MgCd2Zn3Se6 in P3m1 was studied in r2SCAN, where its minimum optical phonon frequency ω_min at the Γ point (imaginary modes negative) equals 24.06 1/cm, its mean high-frequency relative permittivity equals 6.081 and its zero-frequency electronic refractive index (directional average) equals 2.466.
MoIr in P4/mmm was studied in PBEsol, where its minimum optical phonon frequency ω_min at the Γ point (imaginary modes negative) equals 143.5 1/cm.
Within PET-OMat-S (machine-learned potential), Al4RhNi in I422 is found to have a minimum optical phonon frequency ω_min at the Γ point (imaginary modes negative) of 113.0 1/cm.
Within HSE06, TiPt5P in P4/mmm ([110], [001] shear strain component = +1.5%) is found to have a minimum optical phonon frequency ω_min at the Γ point (imaginary modes negative) of 71.20 1/cm.
ordered Ge0.25Si0.75 in I-42d was studied in LDA, where its minimum optical phonon frequency ω_min at the Γ point (imaginary modes negative) equals 113.9 1/cm.
Within HSE06, Li2Tl2STe3 in C2 ((001) plane strained biaxially by +1%, remaining dimensions unchanged) is found to have a minimum optical phonon frequency ω_min at the Γ point (imaginary modes negative) of 43.04 1/cm.
Within HSE06, AgIn3As2S2 in P-4m2 (at 3 GPa) is found to have a minimum optical phonon frequency ω_min at the Γ point (imaginary modes negative) of 35.65 1/cm.
Ni5GeGa in P4/mmm was studied in HSE06, where its minimum optical phonon frequency ω_min at the Γ point (imaginary modes negative) equals 127.2 1/cm.
Within PET-OMat-S (machine-learned potential), In2TlAl2Sb5 in Imm2 is found to have a minimum optical phonon frequency ω_min at the Γ point (imaginary modes negative) of 24.44 1/cm.
AgMn2InTe4 in I-42m ((001)-plane biaxial strain: -1.5%) was studied in MACE-MPA-0+D3(BJ) (machine-learned potential), where its minimum optical phonon frequency ω_min at the Γ point (imaginary modes negative) equals 35.49 1/cm.
Within PBEsol, Pt2Mo-type VNi2 in Immm is found to have a minimum optical phonon frequency ω_min at the Γ point (imaginary modes negative) of 191.0 1/cm.
MgC2 in P42/mnm ((001)-plane biaxial strain: +0.5%) was studied in LDA, where its minimum optical phonon frequency ω_min at the Γ point (imaginary modes negative) equals -108.4 1/cm, its mean high-frequency relative permittivity equals 4.331, its zero-frequency electronic refractive index (directional average) equals 2.081 and its birefringence Δn (ne − no) equals -0.166.
Y2TaNbSe8 in C2 was studied in r2SCAN, where its minimum optical phonon frequency ω_min at the Γ point (imaginary modes negative) equals 58.79 1/cm.
Within r2SCAN, GaSb2BAs4 in P3m1 (in the unit cell of GaAl2BAs4) is found to have a minimum optical phonon frequency ω_min at the Γ point (imaginary modes negative) of -64.63 1/cm.
Within LDA, ordered In0.5Ga0.5Se in P3m1 is found to have a minimum optical phonon frequency ω_min at the Γ point (imaginary modes negative) of 15.96 1/cm.
ordered Nb0.5Ta0.5Mo2 in Cmmm ([100], [001] shear strain component = +4.5%) was studied in r2SCAN, where its minimum optical phonon frequency ω_min at the Γ point (imaginary modes negative) equals 157.3 1/cm.
Within r2SCAN, Sn2HfGeN4 in Cm is found to have a minimum optical phonon frequency ω_min at the Γ point (imaginary modes negative) of 86.47 1/cm, a mean high-frequency relative permittivity of 8.598 and a zero-frequency electronic refractive index (directional average) of 2.932.
TiAu4 in I4/m (uniaxial [100] strain of -1.5%) was studied in PBEsol, where its minimum optical phonon frequency ω_min at the Γ point (imaginary modes negative) equals 73.93 1/cm.
ordered Mg0.25Cd0.75S in P-43m ((001)-plane biaxial strain: -1.6%) was studied in PET-OMat-S (machine-learned potential), where its minimum optical phonon frequency ω_min at the Γ point (imaginary modes negative) equals 52.93 1/cm.
Within r2SCAN, CaLiScIn in F-43m is found to have a minimum optical phonon frequency ω_min at the Γ point (imaginary modes negative) of 128.0 1/cm.
Within PBEsol, Fe2Co in P-3m1 is found to have a minimum optical phonon frequency ω_min at the Γ point (imaginary modes negative) of 210.6 1/cm.
Mo6GaSi in Pm-3 was studied in PBEsol, where its minimum optical phonon frequency ω_min at the Γ point (imaginary modes negative) equals 151.7 1/cm, its electron-phonon interaction constant lambda equals 0.416 and its 300 K electron mean free path equals 6.362 nm.
Within PET-OMat-S (machine-learned potential), MgSnO3 in P21/m (uniaxial [010] strain of -2.4%) is found to have a minimum optical phonon frequency ω_min at the Γ point (imaginary modes negative) of 87.33 1/cm.
Within MACE-MPA-0 (machine-learned potential), MnNi7 in Fm-3m ((001)-plane biaxial strain: -2.25%) is found to have a minimum optical phonon frequency ω_min at the Γ point (imaginary modes negative) of 117.4 1/cm.
BaBiPO6 in P312 was studied in SevenNet-0 (machine-learned potential), where its minimum optical phonon frequency ω_min at the Γ point (imaginary modes negative) equals 85.89 1/cm.
Within rVV10, PtPdSe4 in P21/c ((001) plane strained biaxially by +4.5%, remaining dimensions unchanged) is found to have a minimum optical phonon frequency ω_min at the Γ point (imaginary modes negative) of 16.72 1/cm.
MgSe in Pmmn was studied in r2SCAN, where its minimum optical phonon frequency ω_min at the Γ point (imaginary modes negative) equals 40.67 1/cm, its κl,avg (300 K) equals 6.529 W m-1 K-1 and its isotropic average of the lattice thermal conductivity tensor at room temperature in the absence of isotopic disorder equals 6.795 W m-1 K-1.
Within HSE06, Nb5Ni in Cmmm (at 20 GPa) is found to have a minimum optical phonon frequency ω_min at the Γ point (imaginary modes negative) of 102.5 1/cm.
Rb2AuCuSe2 in C2/m (on the lattice of Rb2AuCuTe2) was studied in PET-OMAD-S (machine-learned potential), where its minimum optical phonon frequency ω_min at the Γ point (imaginary modes negative) equals 27.81 1/cm.
ZrPdSn in P63mc was studied in MACE-MPA-0 (machine-learned potential), where its minimum optical phonon frequency ω_min at the Γ point (imaginary modes negative) equals 77.16 1/cm.
InAl3P2Sb2 in R3m was studied in optB88-vdW, where its minimum optical phonon frequency ω_min at the Γ point (imaginary modes negative) equals 42.19 1/cm.
Within PBEsol, LuCuO2 in R-3m ((10-10)-plane biaxial strain: +1%) is found to have a minimum optical phonon frequency ω_min at the Γ point (imaginary modes negative) of 109.8 1/cm.